Calculated properties

We ran PET-OMat-S (machine-learned potential) on Y4Pd2ZnGa (R-3m) and found that its lowest optical phonon at the zone centre (negative if imaginary) is 48.29 cm⁻¹.

We ran hybrid DFT (HSE06) on Na3ReO5 (P3_121) and found that its theoretical band gap is 4.01 eV.

We ran r2SCAN+rVV10 on the (001) surface of orthorhombic cesium lead bromide (top layer 2 Br, then Br) and found that its surface energy is 0.22 J/m².

When C26H24MnN6O2S2 (P-1) is calculated with r2SCAN+rVV10, the electron density of states mass is 5.1 m_e, the effective density of conduction states at 300 K is 2.9e+20 per cm³, the distance to the next conduction band of its spin is 0.00 eV, the hole density of states mass is 14 m_e, the effective density of valence states at 300 K is 1.3e+21 per cm³ and the distance to the next valence band of its spin is 0.50 eV.

We ran DFT (r2SCAN) on Y4Ir2Zn (R-3m) and found that its unscreened plasma energy of free electrons is 4.14 eV, its least unscreened plasma energy over polarisations is 4.05 eV, its lowest plasmon is 12.08 eV, its sunlight absorbed by an opaque piece is 48 %, its daylight through a 10 nm film is 39 % and its width of hyperbolic range is 0.00 eV.

We ran DFT (r2SCAN) on YbAuCd (Pnma) and found that its mean Bader basin volume (Yb) is 17.3 Å³, its mean Bader basin volume (Au) is 29.1 Å³ and its mean Bader basin volume (Cd) is 22.2 Å³.

When Li2MgGeTe4 (I-4) is calculated with BEEF-vdW, the volume is 32.3 Å³ per atom.

When the (121) surface of Cu2(OH)3Cl (P21/m) (ending in 3 O over H3Cl) is calculated with r2SCAN+rVV10, the tensile surface stress averaged over directions is 0.5 N/m.